RbEu(SO4)2 (C2/c, #15) / r²SCAN / elastic constant C44: 31.2 GPa / elastic constant C55: 12.3 GPa / elastic constant C66: 13.3 GPa / elastic constant C15: 0.3 GPa / elastic constant C25: -3.6 GPa / elastic constant C35: -4.3 GPa
BaAgW2O8 (P-1, #2) / r²SCAN / mean Ag spin magnetic moment including the spin polarization it induces: 0.74 Bohr magnetons
MnInGaAlO6 (P1) / r²SCAN / largest site-resolved magnetic moment: 3.22 Bohr magnetons / saturation magnetization: 0.00 T / lowest energy among non-FM spin configurations, referenced to FM: -13 meV per magnetic atom
Ba4Nb2O9 (P6_3/m, #176) / HSE06 with spin-orbit coupling where it matters, at 300 K / m*_DOS,e (HSE06): 2.45 m_0
SrAu4Ge2 (C2/m, #12) / r²SCAN / G: 21.5 GPa / Young's modulus of elasticity: 59.0 GPa / Poisson's ratio σ: 0.37 / mass per unit volume: 11.2 g/cm^3 / bulk modulus: 75.9 GPa / Ranganathan–Ostoja-Starzewski anisotropy index: 3.5
rhombohedral Al2O3(11-23) with a Ca2Sn(001) overlayer, lattice match 2 / r²SCAN+rVV10 / work of separation (WoS): 1.73 J m⁻² / minimum atom–atom distance between film and substrate: 2.33 Å / interfacial dipole shift: 0.527 eV
La3InTe6 (P2_12_12, #18) / r²SCAN / atomic volume: 34.0 Å³ per atom
SrCaHf2O6 (Pmc2_1, #26) / r²SCAN+SOC / r2SCAN band gap with spin-orbit coupling: 4.82 eV